tetragonal Nb₂Ru in #123 by optB86b-vdW → cell volume (Z = 2) 98.21 Å³
orthorhombic Co₂IBr₅ in #43 by r2SCAN+rVV10 → cell volume 1596 Å³, number of atoms in the cell 64
monoclinic CsGaTe₂ in #15 by r2SCAN+rVV10 → cell volume 637.6 Å³, number of atoms in the cell 16, volume per atom 39.85 Å³
cubic TlPaO₃ in #221 by r2SCAN → cell volume 83.95 Å³, number of formula units Z 1, volume per atom 16.79 Å³
cubic thorium monosulphide in #225 by HSE06 → cell volume V (8 atoms) 183.9 Å³, volume per atom 22.99 Å³
tetragonal GePtO₄ in #109 by r2SCAN-L → cell volume 247.7 Å³, number of formula units Z 4, volume per atom 10.32 Å³
monoclinic Pb₃Bi(PO₄)₃ in #9 by SCAN → unit cell volume (76 atoms) 1119 Å³
Sr4Pd3Ga in Pmm2 by r2SCAN → unit-cell volume 228.4 Å³, number of formula units Z 1
BaCu4Sb2 in Cmmm by MACE-MPA-0 (machine-learned potential) → cell volume V 306.1 Å³, number of formula units Z 2
orthorhombic CdIn₂GeSb₂As₂ in #42 by LDA → unit-cell volume (32 atoms) 924.2 Å³
tetragonal SrMgAl₃ in #119 by SevenNet-0 (machine-learned potential) → unit cell volume 237.7 Å³, number of formula units Z 2
rhombohedral Ru₄GaGe₃ in #146 by SevenNet-l3i5 (machine-learned potential) → unit-cell volume (hexagonal axes) 353.4 Å³, number of atoms in the cell 24
orthorhombic Ta₂Nb₃ in #69 by HSE06 → volume of the unit cell 359.3 Å³, number of formula units Z 4
rhombohedral Li₂TiCl₆ in #148 by rVV10 → conventional cell volume (hexagonal axes) 568.6 Å³, number of formula units Z 3
Sr3La4O9 in Cc by r2SCAN → unit cell volume 1044 Å³, number of formula units Z 4
hexagonal Cd₂TeSe in #186 by PBEsol → unit-cell volume (8 atoms) 249.3 Å³, volume per atom 31.17 Å³